First-principles data

r2SCANh gives hexagonal HfRb₂Ge₃O₉ (P6₃/m, No. 176) a unit cell volume (Z = 2) of 474.6 Å³ and a volume per atom of 15.82 Å³. DFT (r2SCAN) gives monoclinic yttrium silver selenide (YAgSe₂) (P2/m, No. 10) a unit cell volume (Z = 2) of 210.7 Å³. DFT (PBE) gives Sr3(BO3)As (P63/mmc) a unit cell volume of 320.5 Å³ and a number of atoms in the cell of 16. DFT (r2SCAN) gives orthorhombic Ta₃W₂Os intermetallic (Cmmm, No. 65) a unit cell volume (24 atoms) of 395.3 Å³ and a volume per atom of 16.47 Å³.